At the r²SCAN + SOC level, MoN2 [P63/mmc] (remark: The undoped crystal's own electrons and holes change the coefficient by 10 μV/K or more up to 10¹⁸ per cm³ at 900 K, and the second set's often at heavier doping and lower temperature too. Those values hang on the gap, and on giving electrons and holes the same relaxation time. r2SCAN usually makes a gap too narrow. HSE06 gives these bands a gap of 1.50 eV) shows a σa/τ (undoped, 600 K) of 0.00017 ×10¹⁸ per Ω m s, a σa/τ (undoped, 900 K) of 0.015 ×10¹⁸ per Ω m s, a σcc/τ at zero doping and T = 600 K of 0.00019 ×10¹⁸ per Ω m s and a σcc/τ at zero doping and T = 900 K of 0.015 ×10¹⁸ per Ω m s.